First-principles data

RhO2 (space group Pnma, #62); r²SCAN+rVV10; volume of the unit cell (12 atoms) 131.0 Å³
Fe (space group Fm-3m, #225); DFT-PBE (remark: doubtful); unit cell volume 41.37 Å³; number of atoms in the cell 4
C4Cl4S3 (space group P-1, #2); PBEsol+D3(BJ); cell volume (Z = 2) 411.0 Å³
Ca5Pd2Ge (space group Cmcm, #63); DFT-r2SCAN; conventional cell volume 854.7 Å³; number of atoms in the cell 32
Ba2GaAl7 (space group P-4m2, #115); DFT (LDA); volume of the unit cell 222.3 Å³; number of formula units Z 1; volume per atom 22.23 Å³
Zr3Ta2Nb2N7 (space group R3m, #160); DFT-PBE; unit cell volume (hexagonal axes) 476.2 Å³; number of atoms in the cell 42; volume per atom 11.34 Å³
Al2TeO6 (space group P-31m); DFT-PBEsol; unit cell volume 84.11 Å³; number of atoms in the cell 9; volume per atom 9.346 Å³
Ba3(BO3)As (space group P63/mmc, #194); DFT-r2SCAN; unit cell volume (16 atoms) 369.0 Å³
SrIn2Te2Cl2 (space group P3m1, #156); r²SCAN+rVV10; cell volume (Z = 1) 236.2 Å³
La6Sb4O12Se3 (space group Fd-3m); DFT-r2SCAN; unit-cell volume (Z = 8) 3714 Å³
Ti4PdAu (space group P4/mmm, #123); HISS; cell volume 97.77 Å³; number of formula units Z 1; volume per atom 16.30 Å³
Hg2Tl7 (space group P-3m1, #164); DFT-r2SCAN; volume of the conventional unit cell (9 atoms) 264.3 Å³